DFT results

HSE06 + SOC predicts that the junction between Ga0.8125Al0.1875N and Ga0.5625Al0.4375N grown on GaN(0001) (remark: this method failed a lab check: barrier for holes) has a valence band discontinuity ΔE_v (positive if higher in Ga0.8125Al0.1875N) of 0.144 eV.